We ran r²SCAN on BaAu2SnS4 (I222) and found that its total magnetic moment per formula unit is 0.00 μB.